DFT results

At the r²SCAN level, V₆RuGe [Pm3̄] shows an energy above hull of 31 meV/atom, a cohesive energy of 5.11 eV/atom, a states at Fermi level of 0.79 per eV per atom, an unenhanced Sommerfeld coefficient of 14.80 mJ/(mol K²) and a density of 7.48 g/cm³.